DFT results

* TiO2-Ta2O5-Al2O3 glass (molar ratio 69.3:19.6:11.1): r2SCAN+rVV10 (remark: a learned potential made the glass) minimum thermal conductivity κ_min at 300 K from the Cahill model 1.0 W/m·K, high-temperature amorphous limit of thermal conductivity (Cahill–Pohl) 1.2 W/m·K, longitudinal sound velocity 5.29 km s⁻¹, transverse acoustic velocity 2.86 km s⁻¹